First-principles data

According to r2SCAN+rVV10, La6Sb2AsSe3 in C2/m has a L* (CIELAB colour) of 60, a colour parameter a* of -4, a color parameter b* of -1 and a CIELAB chroma of 4.
According to HISS, the (10-11) face of W7Cr6 in R-3m (t_film = 12.4 Å) (remark: doubtful: it includes the strain energy of another functional's geometry) has a specific surface energy of 3.56 J m⁻².
According to r2SCAN, amorphous Co70B15Fe10Zr5 (remark: a learned potential made the glass) has a specific heat capacity in the harmonic approximation at 500 K of 0.448 kJ/(kg K) and a specific heat capacity in the harmonic approximation at 600 K of 0.455 kJ/(kg K).
At the HSE06 level, neutral arsenic on the gallium site (next to 2 As and 2 Sb) in Ga2Al6As5Sb3 in Cm (32-atom supercell) (remark: doubtful) shows a theoretical largest eigenvalue gap in the neighborhood of the Fermi level of 0.251 eV.
At the r2SCAN level, BaSrGa2 in P4/mmm shows an unscreened plasma frequency of 4.62 eV, a √⟨v_F²⟩ of 7.02 ×10⁵ m/s, a bulk resistivity × electron mean free path of 16.8 ×10⁻¹⁶ Ω m², a lowest Drude plasma frequency of 3.25 eV, a ħω_p (max) of 5.18 eV and a product of resistivity and electron mean free path along the most favourable axis of 13.1 ×10⁻¹⁶ Ω m².
According to r2SCAN+rVV10, amorphous Al16Y12.6Hf9.5O61.9 (remark: a learned potential made the glass) has a specific heat capacity in the harmonic approximation at 100 K of 0.162 kJ/(kg K), a specific heat capacity in the harmonic approximation at 150 K of 0.253 kJ/(kg K), a specific heat capacity in the harmonic approximation at 200 K of 0.327 kJ/(kg K), a specific heat capacity in the harmonic approximation at 250 K of 0.384 kJ/(kg K), a specific heat capacity in the harmonic approximation at 300 K of 0.426 kJ/(kg K) and a specific heat capacity in the harmonic approximation at 400 K of 0.482 kJ/(kg K).
According to r2SCAN, the (210) surface of B20 MnSi in P213 has a workfunction of 4.42 eV.
According to HSE06, Zr2AuAg in Pmmm (remark: doubtful: it relaxed to a cell whose proportions differ from the given one's by over 8%) has a theoretical electronic band gap of 0.00 eV.
According to r2SCAN+rVV10, tantalum(IV) chloride in C2/m has a modulus of rigidity (G) of 11.2 GPa, a Young's modulus E of 28.4 GPa, a Poisson's ratio of 0.26, a volumetric mass density of 4.43 g/cm³, a bulk modulus −V(∂P/∂V) of 16.7 GPa and a universal elastic anisotropy index of 3.4. In the lab, it shows a density of 4.35 g/cm³ (monoclinic).
At the r2SCAN+rVV10 level, I4/mmm OsAl2(001) on Fm-3m KCl(100) shows a separation work of 0.360 J m⁻², a closest atomic contact across the interface of 3.01 Å and an interface dipole potential step ΔV of 1.84 eV.
At the SOGGA level, NiCuAl in Imma shows a cell volume per atom of 12.3 Å³/atom.
According to PET-OMat-S+D3(BJ) (machine-learned potential), Sc2GaAlN4 in P4/mmm (+1.2% equibiaxial strain in (001)) has an E_strain of 3.900 meV atom⁻¹ and a mean in-plane stress σ∥ (positive = tensile) of 4.914 GPa.